Computed values

compound; symmetry; theory; energy above the convex hull [meV atom⁻¹]; E_coh per atom [eV per atom]; density [g/cc]; ΔHf (incl. SOC) [eV per atom]
BaTaF7; P2_1/m; DFT-r2SCAN; 7; 5.64; 5.72; -3.841